zinc-blende AlSb, Eu at the Al position (EuAl), in the growth limit that most favours this defect
functional: r2SCAN+rVV10 with HSE06 band edges
defect formation energy at the valence band maximum (q = +2): 2.87 eV
defect formation energy at the valence band maximum (q = +1): 1.97 eV
defect formation energy at the valence band maximum (q = 0): 2.48 eV
defect formation energy at the valence band maximum (q = -1): 3.17 eV
defect formation energy at the valence band maximum (q = -2): 5.28 eV

a-GeTeSe (atomic ratio Ge:Te:Se = 30:22:48)
functional: r2SCAN with HSE06's shift
remark: a learned potential made the glass
n at 1550 nm: 2.882

MoRh6Ir2 (C2/m)
functional: r²SCAN
interband imaginary permittivity ε″ at 3 eV: 21
interband imaginary permittivity ε″ at 5 eV: 5.1

Cu2CdGeSe2S2 (Fmm2)
functional: r2SCAN + SOC
magnitude of the valence-band spin splitting: 17 meV
valence-band spin-splitting constant: 0.63 eV Å
conduction-band spin splitting: 8 meV
spin-splitting coefficient α_CB: 0.49 eV Å

Sn3PoSe8 (R-3m)
functional: r2SCAN+rVV10
avg. Bader vol. (Sn): 16.9 Å3
avg. Bader vol. (Po): 22.6 Å3
avg. Bader vol. (Se): 32.1 Å3

ScNiRuP2 (I-4m2)
functional: r²SCAN
magnetization M: 0.04 Bohr magnetons per atom

V2CrCoIr2Al2 (P-4m2)
functional: r2SCAN + SOC
orbital moment of Cr for a-axis magnetisation: 0.024 μB

TlCuF3 (Pm-3m)
functional: r2SCAN+rVV10
magnetization M: 0.20 Bohr magnetons per atom

TiCuSn2 (P4/nmm)
functional: r²SCAN
remark: metallic, and in good metals electrons carry most of the heat
ratio of bulk modulus to shear modulus: 2.54
P-wave velocity V_P: 4.41 km/s
transverse wave speed c_T: 2.24 km/s
average acoustic velocity: 2.51 km/s
Debye temperature θ_D: 282 K
minimum lattice thermal conductivity: 0.70 W/m-K

Sr2AlVO5 (Ima2)
functional: r2SCAN+U shifted to the HSE06 gap
theoretical blueshift of the absorption onset from the bandgap: 0.24 eV
photon energy hν at the 10 per micron onset of direct absorption: 5.11 eV
α_dir(589 nm): 0.00 per μm
theoretical maximum power conversion efficiency of a 0.5 μm thick solar cell from direct absorption: 6.0 %

Ti5Co4Au (P4/mmm)
functional: r²SCAN
L* value: 73
a*: 2
CIELAB b* (+ yellow, − blue): -6
C*: 6

InGa5P3Sb3 (P3m1), fixed InGa5P3As3 cell
functional: r²SCAN
theoretical band gap: 0.00 eV

CoGaAl (P42/mmc), +3% uniaxial strain along [001]
functional: WC
average DOS within approximately ±0.2 eV of the Fermi level: 0.533 states/eV per atom

LiInTeSe (I212121)
functional: r2SCAN+rVV10
distance to the convex hull: 10 meV atom⁻¹
crystal binding energy relative to isolated atoms: 3.25 eV atom⁻¹
density: 4.69 g/cm³
formation energy per atom including spin-orbit coupling: -0.874 eV atom⁻¹

Pd3Se4 (R-3m), Te at the Se position (TeSe) (site 1 of 2), 1/16 substitution
functional: MACE-MPA-0 (machine-learned potential)
remark: doubtful: it includes the strain energy of another functional's geometry
substitutional energy: -0.14 eV

RuB (Immm), (010) surface, 7.4 Å film
functional: GGA-PBEsol
average DOS within approximately ±0.2 eV of the Fermi level: 0.615 states/eV per atom

Sc4V2O9 (P-3c1)
functional: r2SCAN+U
electric field gradient (EFG) V_zz at vanadium nuclei: 8.28 ×10²¹ V/m²
asymmetry parameter of the electric field gradient at V: 0.02
modulus of the vanadium nuclear quadrupole coupling e²Qq/h: 10.4 MHz
frequency of the uppermost V NQR line: 2.23 MHz

TiSn3S5Se3 (P3m1)
functional: r2SCAN+rVV10
mean atomic volume: 23.4 Å^3/atom

NpPu2F8 (C2/m)
functional: r²SCAN
magnetization M: 1.36 Bohr magnetons per atom

Sc2BiTe (R-3m)
functional: the Boltzmann equation for a metal (r2SCAN, scaled by Ziman's formula, with PBEsol's spin-orbit correction)
phonon-limited resistivity at 77 K from the Ziman formula (r2SCAN, including any spin-orbit correction): 5.37 μΩ cm

BaYNO (P4/mmm)
functional: SevenNet-0 (machine-learned potential)
G_VRH: 44.92 GPa
VRH-averaged elastic modulus E: 115.4 GPa
elastic modulus C11: 180.1 GPa
elastic modulus C12: 84.49 GPa
elastic modulus C13: 54.49 GPa
elastic modulus C33: 102.6 GPa

Na2(OH)F (P2_1/m)
functional: r2SCAN+rVV10
electron effective mass for density of states calculations: 0.54 m_0
N_c at 300 K: 9.9e+18 cm^-3
energy separation between the two lowest conduction bands: 3.38 eV
valence-band hole effective mass: 3.1 m_0
DOS effective mass m*_DOS (holes): 7.8 m_0
valence-band effective DOS at 300 K: 5.5e+20 cm^-3

ordered In0.5Ga0.5As (Pmm2), Bi at the As position (BiAs) (next to 3 Ga and 1 In), 1/12 substitution
functional: HSE
substitutional energy: 0.99 eV

Ba3InSe4Br (Fmmm), Cl at the Se position (ClSe), 1/16 substitution
functional: HSE12s
theoretical largest energy gap near the Fermi level: 1.822 eV
theoretical HOMO-LUMO gap: 0.877 eV
total spin magnetic moment of the cell: 1 μB
maximum spin magnetic moment on a single atom: 0.232 μB

NiRhAl2 (Pmma)
functional: r²SCAN
G: 67.2 GPa
Young modulus: 181 GPa
Poisson's ratio ν: 0.34
density: 7.13 g/cm³
incompressibility K: 194 GPa
A_U: 6.4

ordered In0.75Al0.25As (P-43m), absolute temperature 300 K
functional: r2SCAN+rVV10
lattice thermal conductivity: 17 W/m-K
κ_lat without phonon-isotope scattering: 17 W/m-K
κ_ph with boundary scattering for 100 nm grains: 6.4 W/m-K
lattice heat diffusivity: 12 mm²/s
volumetric heat capacity at constant volume: 1.45 MJ/(m³ K)
specific-heat-weighted anharmonic phonon linewidth in percent of frequency: 0.63

aluminate sodalite Cd4Al6O12Te
functional: r2SCAN+rVV10
electron effective mass for density of states calculations: 0.35 m_0
density of states effective mass of holes m_dh: 26.37 m_0
smallest splitting between the lowest and next conduction bands near the conduction band minimum: 2.40 eV
electron effective mass in the lightest direction: 0.35 m_0
electron effective mass in the heaviest direction: 0.35 m_0
energy of the lowest opposite-spin conduction state above the conduction band minimum: 0.00 eV

Rh3PdGe2 (Pmc2_1)
functional: r²SCAN
electron occupation of the 4p subshell per germanium atom: 2.6
occupied Ge 4p band centre relative to E_F: -4.45 eV

anti-CdCl2-type Y2C
functional: BLYP
magnetization M: 0.09 Bohr magnetons per atom

NaOH (Pbcm)
functional: r²SCAN
distance to the convex hull: 0.0 meV atom⁻¹
crystal binding energy relative to isolated atoms: 3.52 eV atom⁻¹
density: 2.34 g/cm³
measured: NaOH (Cmcm): cohesive energy = 999.75 kJ/mol (298 K), density = 2.03 g/cm³

SrZn2O3 (Cmc21), temperature: 300
functional: Boltzmann equation in r2SCAN
BTE-calculated mean phonon thermal conductivity κ_ph at 300 K using the r²SCAN functional: 4.41 W/m-K
r2SCAN phonon thermal conductivity κ_ph in the direction of poorest heat conduction at 300 K: 3.48 W/m-K
max-to-min anisotropy ratio of the phonon thermal conductivity at 300 K from r²SCAN BTE calculations: 1.50
⟨Γ/ω⟩ (phonon BTE, r2SCAN, 300 K): 2.37 %
r2SCAN BTE coherent share of κ_lat at 300 K: 5.77 %

C5H11GdO8 (P2_1/m)
functional: r2SCAN+rVV10
distance to the convex hull: 74 meV atom⁻¹
crystal binding energy relative to isolated atoms: 4.78 eV atom⁻¹
density: 2.53 g/cm³